compound; symmetry; theory; remark; result
Ba3VO3(BO3); P21/c; r²SCAN+U; -; "unit cell volume 720.3 Å³; number of formula units Z 4"
ordered Zn0.5Hg0.5S0.5Se0.5; P3m1, No. 156; DFT (PBE); -; conventional cell volume (4 atoms) 100.7 Å³
barium platinum selenide (Ba4PtSe3); Pm-3m, No. 221; r²SCAN+rVV10; -; "cell volume 280.6 Å³; number of atoms in the cell 8; volume per atom 35.08 Å³"
Sc4TiVPd6; C2/m; DFT (r2SCAN); doubtful; unit cell volume (24 atoms) 409.7 Å³
BaPbTiSnO6; F-43m; PBE+U; -; unit cell volume (Z = 4) 544.2 Å³
bismuth titanium aluminum oxide (Bi2TiAlO6); R3, No. 146; DFT (PBEsol); -; "volume of the unit cell (hexagonal axes) 348.1 Å³; number of atoms in the cell 30"
sodium silver antimonide (Na3Ag3Sb2); R-3m, No. 166; DFT (PBEsol); -; "cell volume V (hexagonal axes) 599.7 Å³; number of formula units Z 3"
Al (aluminum); -; DFT (r2SCAN); -; "unit-cell volume 63.75 Å³; number of atoms in the cell 4"